Simulation summary

Task: estimate the PBE result for SrGeN₂ [I4̄2d].
Answer: volume 14.7 Å3/atom